DFT results

compound & space group & case & method & RMS displacement of Lu along one axis at 298 K (r2SCAN) [Å] \\
\hline
LuRh2Ge2 & I4/mmm & element: Lu & r²SCAN, harmonic & 0.092 \\